Computed values

formula; space group; method; remark; result
Bi2Ca2O7; #74; r²SCAN + spin-orbit coupling; The undoped crystal's own electrons and holes change the coefficient by 10 μV/K or more up to 10¹⁹ per cm³ at 900 K, and the second set's often at heavier doping and lower temperature too. Those values, of which some even have their sign reversed, hang on the gap, and on giving electrons and holes the same relaxation time. r2SCAN usually makes a gap too narrow. HSE06 gives these bands a gap of 1.93 eV; "600 K intrinsic carrier concentration 6.2e+15 cm^-3; 900 K intrinsic carrier concentration 3.3e+17 cm^-3"
AsCuGa2Se2; #119; HSE06 + spin-orbit coupling; -; "600 K intrinsic carrier concentration 3.5e+15 cm^-3; 900 K intrinsic carrier concentration 1.1e+17 cm^-3"
C8H16Au2N8Zn; #12; r²SCAN + spin-orbit coupling; -; 900 K intrinsic carrier concentration 1e+15 cm^-3
AsSbSnZn; #9; r²SCAN + spin-orbit coupling; The undoped crystal's own electrons and holes change the coefficient by 10 μV/K or more up to 10¹⁸ per cm³ at 300 K, up to 10¹⁹ at 600 K and up to 10¹⁹ at 900 K, and the second set's often at heavier doping and lower temperature too. Those values, of which some even have their sign reversed, hang on the gap, and on giving electrons and holes the same relaxation time. r2SCAN usually makes a gap too narrow. HSE06 gives these bands a gap of 0.45 eV; "300 K intrinsic carrier concentration 7.6e+16 cm^-3; 600 K intrinsic carrier concentration 8.7e+17 cm^-3; 900 K intrinsic carrier concentration 4.4e+18 cm^-3"
Ga2PSb; #115; r²SCAN + spin-orbit coupling; The undoped crystal's own electrons and holes change the coefficient by 10 μV/K or more up to 10¹⁸ per cm³ at 600 K and up to 10¹⁹ at 900 K, and the second set's often at heavier doping and lower temperature too. Those values, of which some even have their sign reversed, hang on the gap, and on giving electrons and holes the same relaxation time. r2SCAN usually makes a gap too narrow. HSE06 gives these bands a gap of 0.68 eV; "300 K intrinsic carrier concentration 1.3e+15 cm^-3; 600 K intrinsic carrier concentration 2.3e+17 cm^-3; 900 K intrinsic carrier concentration 2.1e+18 cm^-3"